Simulation summary

hexagonal manganese nickel germanide (MnNiGe) (P6_3/mmc), 90-degree spiral spin configuration
functional: WC
remark: doubtful
E − E(FM start): 22.95 meV per Mn atom